Calculated properties

ZnMgCo4La2 (space group Amm2, no. 38) was studied in PBEsol, where its V/N equals 19.0 Å^3/atom.
Within r2SCAN, Au2CaBaP2 (space group P-3m1, no. 164) is found to have a bulk elastic modulus of 71 GPa.
A neutral Sr vacancy in SrLaRu2Ge2 (space group P4mm) (24-atom cell) was studied in r2SCAN+SOC, where its near-Fermi-level density of states (DOS, window half-width ≈ 0.4 eV) equals 0.504 states/eV per atom.
Within r2SCAN, B2S3 (space group C2) is found to have a magnetic moment of 0.00 μB/atom.
Within r2SCAN+D3, amorphous Ge29Si9Te62 (remark: a learned potential made the glass) is found to have a form. energy of 0.039 eV atom⁻¹.
Within PBEsol, Ta2ZnO6 (space group C2, no. 5) is found to have a longitudinal sound velocity v_l (polycrystalline) of 4.819 km/s, an isotropic aggregate V_S of 2.630 km/s and an elastic Debye temperature θ_D of 377.4 K.
Within r2SCAN+rVV10 with HSE06 band edges, a V_Cs center in Cs2Te3 (space group Cmc21, no. 36) (site 4a at 0 0.08 0) is found to have a zero-phonon transition energy for electron capture by the q = 0 defect of 0.75 eV, a reorganization energy for electron capture by the q = 0 defect of 0.17 eV, an average phonon energy ⟨ħω⟩ for electron trapping at a defect of charge 0 of 12 meV, a lower limit of the Huang-Rhys parameter for electron capture at q = 0 of 14.4, a configuration-coordinate crossing-point barrier for electron capture by the 0 charge state of 0.51 eV and an emission maximum assuming radiative electron capture by a center of charge 0 of 0.59 eV.
NiTi4N2 (space group Cmcm, no. 63) was studied in r2SCAN (remark: metallic, and in good metals electrons carry most of the heat), where its Pugh's ductility index (B/G) equals 1.65, its longitudinal speed of sound equals 8.37 km/s, its speed of sound (transverse waves) equals 4.84 km/s, its mean acoustic wave velocity equals 5.37 km/s, its characteristic Debye temperature Θ equals 703 K and its minimum lattice thermal conductivity κ_min equals 1.9 W/m-K.
Electrons in zircon-type LuVO4 (space group I41/amd) was studied in HSE06 with spin–orbit coupling, where its Seebeck coefficient at 900 K and a carrier concentration of 1e+18 cm⁻³ equals -656 uV/K, its Seebeck coefficient at 900 K and a carrier concentration of 1e+19 cm⁻³ equals -458 uV/K, its Seebeck coefficient at 900 K and a carrier concentration of 1e+20 cm⁻³ equals -264 uV/K and its Seebeck coefficient at 900 K and a carrier concentration of 1e+21 cm⁻³ equals -100 uV/K.
Within SevenNet-0 (machine-learned potential), Ti3Ta2Zr (space group P4/mmm, no. 123) (remark: doubtful: it relaxed to a cell whose proportions differ from the given one's by over 8%) is found to have an E_f of 0.00 eV atom⁻¹.
Mg3Y3AuSi2 (space group P-62m) was studied in PET-OMat-S (machine-learned potential), where its E_f equals -0.69 eV atom⁻¹.
CuRh3Fe2 (space group P-3m1, no. 164) was studied in r2SCAN, where its magnetic moment equals 1.57 μB/atom.
Within AM05, GaMn2Cr (space group Fm-3m, no. 225) (remark: doubtful) is found to have a V/N of 11.3 Å^3/atom.
Ta on Hf's site next to a vacancy of Hf in HfZrO4 (space group Pc) (an ordered alloy) was studied in PBE0 (remark: Ta_Hf–v_Hf(-5) may not be converged; v_Hf can rearrange into a lower defect), where its pairing energy (Ta_Hf⁻¹ + V_Hf⁻⁴ → (Ta_Hf–V_Hf)⁻⁵, energy released on pairing) equals -0.18 eV.
Within r2SCAN, Sn3Fe2ZnCu6S12 (space group I-4, no. 82) is found to have a phonon mean free path at which the normalized cumulative κ_L reaches 0.5 (BTE with r2SCAN, T = 300 K) of 175.2 nm and a four-phonon scattering fraction for heat-carrying modes at 300 K from the Boltzmann transport equation with r2SCAN of 16.9 %.
GaCuSi2P4 (space group I-4, no. 82) was studied in HSE06, where its theoretical bandgap energy equals 1.63 eV.